Formula; Symmetry; Functional; Result
CsSrCl3; R-3; r2SCAN+rVV10; "unit cell volume (hexagonal axes, 30 atoms) 1138 Å³; volume per atom 37.92 Å³"
IrPd2NiGe2; P21/m; PBE; "cell volume 179.3 Å³; number of atoms in the cell 12"